compound; symmetry; functional; net moment per formula unit [μB]
rhombohedral Y-Co-Ni compound Y2Co2Ni15; R-3m; r2SCAN; 11.23
rhombohedral La7Li4Sb5O24; R3; r2SCAN; 0.00
monoclinic Mn5Te4O12Cl2; P2_1/c; r2SCAN+U+rVV10; 5.00
cubic protactinium germanide (Pa3Ge); Pm-3m; r2SCAN; 0.00